With PBEsol, we obtain for AgBa₂O₂F [No. 166] a formation energy of -2.35 eV/atom.
Calculations on antisite Zn on the Na sublattice in ZnNaP [No. 129] (in the growth that favours it most) with r2SCAN with HSE06 band edges (remark: further charges may be stable) yield a formation energy with Fermi level at valence band top (charge +1) of 0.68 eV, a formation energy with Fermi level at valence band top (charge 0) of 1.67 eV and a formation energy with Fermi level at valence band top (charge -1) of 2.65 eV.